Simulation summary

Q: What does DFT-r2SCAN give for Ba2CrUS6 [C2/m]?
A: The band centre from the valence band top (filled shells, U 5f) is -1.00 eV, the electrons per atom (filled shells, S 3p) is 4.8 and the band centre from the valence band top (filled shells, S 3p) is -2.18 eV.

Q: What does DFT-r2SCAN give for Ce8CoS17 [C2/m]?
A: The band centre from the valence band top (filled shells, S 3p) is -2.69 eV.

Q: What does r2SCAN+rVV10 give for KLi2CeSb2 [P-3m1]?
A: The band centre from the valence band top (filled shells, Sb 5s) is -8.52 eV, the electrons per atom (filled shells, Sb 5p) is 4.3 and the band centre from the valence band top (filled shells, Sb 5p) is -1.64 eV.

Q: What does DFT-r2SCAN give for PbCdS2 [R-3m]?
A: The band centre from the valence band top (filled shells, S 3p) is -2.69 eV.

Q: What does r2SCAN+rVV10 give for K2NpGeTe4 [P2/m]?
A: The band centre from the valence band top (filled shells, Ge 4s) is -6.56 eV, the electrons per atom (filled shells, Ge 4p) is 2.0, the electrons per atom (filled shells, Te 5s) is 1.7, the band centre from the valence band top (filled shells, Te 5s) is -10.28 eV, the electrons per atom (filled shells, Te 5p) is 4.6 and the band centre from the valence band top (filled shells, Te 5p) is -1.73 eV.

Q: What does r2SCAN+rVV10 give for Cs2SnI3Cl [Immm]?
A: The band centre from the valence band top (filled shells, I 5p) is -2.56 eV, the electrons per atom (filled shells, Cl 3p) is 5.5 and the band centre from the valence band top (filled shells, Cl 3p) is -3.73 eV.

Task: estimate the r2SCAN+rVV10 result for Tl2AgSbSe4 [C2].
Answer: band centre from the valence band top (filled shells, Sb 5s) -10.71 eV, electrons per atom (filled shells, Sb 5p) 2.6, electrons per atom (filled shells, Se 4p) 4.5 and band centre from the valence band top (filled shells, Se 4p) -2.61 eV

Task: estimate the r2SCAN+rVV10 result for KBiHgS3 [P2_1/m].
Answer: band centre from the valence band top (filled shells, Hg 5d) -6.21 eV, electrons per atom (filled shells, S 3p) 4.9 and band centre from the valence band top (filled shells, S 3p) -1.78 eV